DFT results

As2HgSn [Pmn2_1, No. 31] was studied in r²SCAN (remark: doubtful: it includes the strain energy of another functional's geometry), where its energy per atom referenced to the I-42d atomic arrangement equals 39.32 meV per atom.
Ga2AsSb [Amm2] was studied in GGA-PBEsol, where its energy per atom referenced to the I-42d atomic arrangement equals 12.81 meV per atom.